compound; symmetry; method; remark; result
hexagonal KCo₂Zn₉; P6/mmm, #191; DFT-PBEsol; -; "conventional cell volume 203.6 Å³; number of atoms in the cell 12"
trigonal Cs₂KAt₃; P3̄m1, #164; PET-MAD-S 1.6 (machine-learned potential); doubtful: it relaxed to a cell whose proportions differ from the given one's by over 8%; "unit cell volume (Z = 1) 352.4 Å³; volume per atom 58.74 Å³"
Ti2Te3; R-3m; r2SCAN+rVV10; -; "volume of the conventional unit cell (hexagonal axes) 394.8 Å³; number of atoms in the cell 15"
monoclinic Pr₂Si₂S₇; P2₁/c, #14; DFT (r2SCAN); -; "cell volume 1089 Å³; number of formula units Z 4"
HfMn2; P63/mmc; DFT (LDA); -; conventional cell volume (12 atoms) 157.3 Å³
orthorhombic Ga₃PAs₂; Imm2, #44; PET-OMAD-S (machine-learned potential); -; cell volume V (Z = 2) 261.4 Å³
trigonal NbNi₂Rh₃Al₂; P3m1, #156; DFT (r2SCAN); -; "conventional cell volume (Z = 1) 111.6 Å³; volume per atom 13.95 Å³"
monoclinic Pd₄GeSi₃; P2₁/m, #11; DFT-PBE; -; "cell volume V 249.7 Å³; number of formula units Z 2; volume per atom 15.61 Å³"
ZrPdIn2; Cmcm; DFT-PBEsol; -; "volume of the conventional unit cell 316.9 Å³; number of atoms in the cell 16"
ZnIn2SiN4; I-42m; r2SCAN+D3(BJ); -; "volume of the conventional unit cell 201.9 Å³; number of formula units Z 2"
Rb3SbTe3; R3m; B3PW91; -; "unit cell volume (hexagonal axes) 962.6 Å³; number of formula units Z 3"
trigonal Ba₅Fe₁₁BO₂₃; P3, #143; DFT (r2SCAN); -; "cell volume V 584.8 Å³; number of formula units Z 1"